Calculated properties

r²SCAN+rVV10 run on Li2KSbI6 in No. 148 finished: cell volume V (hexagonal axes, 30 atoms) = 1170 Å³
GGA-PBEsol run on marcasite-type RuAs2 in No. 58 finished: cell volume V (6 atoms) = 99.24 Å³
GGA-PBEsol run on RhMnTe in No. 216 finished: cell volume V (12 atoms) = 222.5 Å³
r²SCAN+D3(BJ) run on H2SeO3 in P1 finished: cell volume V (Z = 2) = 127.4 Å³, volume per atom = 10.61 Å³